Crystal; Space group; Method; Remark; Result
Li2PtS2; No. 71; r²SCAN; -; calculated band gap 0.83 eV
YSc2Ag3; P4/mmm; r²SCAN; metallic, and in good metals electrons carry most of the heat; "bulk over shear modulus 2.66; longitudinal sound speed 4.35 km/s; transverse sound speed 2.18 km/s; mean sound speed 2.44 km/s; Debye temperature 263 K; minimum lattice thermal conductivity 0.63 W/(m K)"
C40H28O2P2; No. 2; r²SCAN + spin-orbit coupling; -; "valence spin splitting 0.00 meV; valence spin splitting coefficient α 0.00 eV Å; conduction spin splitting 0.00 meV; conduction spin splitting coefficient α 0.00 eV Å"
Ag6UF12; R-3; r²SCAN; -; volume 16.3 Å³ per atom